Calculated properties

Within r²SCAN+rVV10, Bi3Ca2Sn3 (space group P-62m, No. 189) is found to have an occupied Bi 6p band center relative to the Fermi level of -2.18 eV. Within r²SCAN+rVV10, As2Sn2Sr (space group R-3m, No. 166) is found to have an occupied As 4p band center relative to the Fermi level of -3.34 eV. As2InK2 (space group C2/m, No. 12) was studied in r²SCAN+rVV10, where its occupied As 4s band center relative to the Fermi level equals -10.64 eV, its As 4p electron count per atom (filled states) equals 4.0 and its occupied As 4p band center relative to the Fermi level equals -2.49 eV. CeRbRhS3 (space group P21/m, No. 11) was studied in r²SCAN+rVV10, where its occupied Rh 4d band center relative to the Fermi level equals -2.80 eV, its S 3p electron count per atom (filled states) equals 4.6 and its occupied S 3p band center relative to the Fermi level equals -3.36 eV. Within DFT-r2SCAN, MnS4Sn2 (space group Imma, No. 74) is found to have an occupied S 3p band center relative to the Fermi level of -3.68 eV. Within r²SCAN+rVV10, As2Se3Sn6Te (space group C2/m, No. 12) is found to have an occupied Se 4p band center relative to the Fermi level of -3.29 eV. Within r²SCAN+rVV10, CrK3Np3S8 (space group R-3m, No. 166) is found to have an occupied Np 5f band center relative to the Fermi level of -1.03 eV, a S 3p electron count per atom (filled states) of 4.7 and an occupied S 3p band center relative to the Fermi level of -3.20 eV. SbTeTh (space group P4/nmm, No. 129) was studied in r²SCAN+rVV10, where its occupied Sb 5p band center relative to the Fermi level equals -3.45 eV, its Te 5s electron count per atom (filled states) equals 1.7, its occupied Te 5s band center relative to the Fermi level equals -12.24 eV, its Te 5p electron count per atom (filled states) equals 4.4 and its occupied Te 5p band center relative to the Fermi level equals -3.93 eV.